Simulation summary

| Crystal | Symmetry | Case | Method | Result |
|---|---|---|---|---|
| Mn$_{3}$FePd$_{4}$ | P2/m | - | PBEsol | mean distance from the Pd site to its first shell of neighbours 2.771 Å |
| Ba$_{3}$In$_{8}$Bi$_{3}$ | Immm | - | r2SCAN+rVV10 | mean Bader basin volume (Ba) 29.3 Å³; mean Bader basin volume (In) 30.0 Å³; mean Bader basin volume (Bi) 36.2 Å³ |
| BaAu$_{4}$ | I4/mmm | - | r²SCAN | mean interband ε2 from 800 to 2500 nm 27 |
| α-Li$_{2}$MnSnS$_{4}$ | - | - | r²SCAN | rms displacement along one axis at 0 K (Li) 0.094 Å; rms displacement along one axis at 0 K (Mn) 0.052 Å; rms displacement along one axis at 0 K (Sn) 0.040 Å; rms displacement along one axis at 0 K (S) 0.057 Å |
| Ag$_{8}$GaAl$_{2}$ | C2/m | - | r²SCAN | net moment 0.00 μB per atom |
| ScNiPd | C2/m | - | r²SCAN | quadrupole coupling size (Ni) 17.3 MHz; highest NQR line (Ni) 8.66 MHz |
| InGa6As5Sb2 | Imm2 | - | PET-OMAD-S (machine-learned potential) | lowest optical phonon at the zone centre (negative if imaginary) 34.07 cm⁻¹ |
| Ca2PuRu2 | I4/mmm | - | r²SCAN | largest atomic moment 4.35 μB; magnetisation 0.33 T; size of the spin polarisation at Fermi level 31 %; lead of parallel spins over the best other order 7 meV per magnetic atom |
| SnMoS$_{4}$ | Cm | - | rVV10 | lowest optical phonon at the zone centre (negative if imaginary) 55.64 cm⁻¹ |
| silicon monoselenide (SiSe) | C2 | - | r2SCAN+rVV10 | interband ε2 (0.5 eV) 2.7; interband ε2 (0.75 eV) 2.3; interband ε2 (1 eV) 1.2; interband ε2 (1.25 eV) 0.73; interband ε2 (1.5 eV) 0.77; interband ε2 (2 eV) 1.1 |
| magnesium orthotellurate (Mg$_{3}$TeO$_{6}$) | R3 | nitrogen incorporated on the oxygen sublattice, Wyckoff site 9b, x = 0.04, y = 0.7, z = 0.77 | r2SCAN with HSE06 band edges | unpaired electrons (charge +1) 2; unpaired electrons (charge 0) 1; unpaired electrons (charge -1) 0.00 |
| ScMoSi | Pnma | (210) surface, slab: large | RPBE | adsorption energy of CO by RPBE -1.861 eV |